Calculated properties

Compound	Symmetry	Theory	Energy above hull (E_hull) [meV per atom]	Energy of cohesion [eV atom⁻¹]	Total DOS at the Fermi energy [per eV per atom]	Bare Sommerfeld coefficient [mJ/(mol K²)]	Density ρ [g/cm³]	Formation energy with SOC [eV atom⁻¹]
barium magnesium platinum silicide (BaMg2PtSi)	No. 107	r2SCAN	92	3.78	0.40	4.65	5.79	-0.604